film of GdNbO<sub>4</sub>(010) on TiO<sub>2</sub>(100) (P4<sub>2</sub>/mnm)
functional: r2SCAN+rVV10 with HSE06 band edges
remark: 4f levels left out
valence band lineup (film measured from the substrate): -0.50 eV
conduction band lineup (film measured from the substrate): 1.31 eV

Ag2 Cu1 O6 Se2 (C2/m)
functional: r2SCAN+rVV10
E(VB) − E(VB−1) in the spin channel of the valence-band maximum: 0.20 eV

Al1 Ga3 N4 (Pm), antisite nitrogen on the aluminum sublattice
functional: HSE06
charge-state transition level (+2/+1) referenced to the VBM: 0.75 eV
charge-state transition level (+2/+1) under the CBM: 2.96 eV
charge-state transition level (+1/0) referenced to the VBM: 1.91 eV
charge-state transition level (+1/0) under the CBM: 1.81 eV
charge-state transition level (0/-1) referenced to the VBM: 2.22 eV
charge-state transition level (0/-1) under the CBM: 1.50 eV

Zn2WMoO6 (P21/c)
functional: r2SCAN+U
net magnetization: 0.4 μB/atom